{"formula": "La3SiTe2", "sg": "Fddd", "xc": "r2SCAN+rVV10", "E_form [eV/atom]": -1.58}
{"formula": "MoS3TaTe", "sg": "No. 156", "case": "-2% (0001) biaxial strain", "xc": "LDA", "DOS within ~0.2 eV of EF [states/eV per atom]": 0.869, "maximum local spin moment [μB]": 0.000}
{"formula": "Cd2HgSe2Te", "sg": "No. 156", "xc": "MACE-MPA-0 (machine-learned potential)", "lowest Γ-point phonon frequency excluding acoustic modes (imaginary reported as negative) [1/cm]": 26.39}
{"formula": "Ga2InP2Sb", "sg": "No. 44", "xc": "PBEsol", "DOS within ~0.4 eV of EF [states/eV per atom]": 0.050}